Simulation summary

Calculations on Y7In3N2 in Cmmm, orthorhombic with DFT-r2SCAN yield a per-atom electron population of the occupied Y(4d) states of 1.9, an occupied Y 4d band center relative to the Fermi level of -2.16 eV, a per-atom electron population of the occupied In(5s) states of 1.1, an occupied In 5s band center relative to the Fermi level of -5.78 eV, a per-atom electron population of the occupied In(5p) states of 2.5 and an occupied In 5p band center relative to the Fermi level of -1.76 eV. Calculations on Ga3AlN3Sb in Cm, monoclinic with PET-MAD-S 1.6 (machine-learned potential) yield a softest optical mode frequency at q = 0 (negative if unstable) of 109.6 cm⁻¹.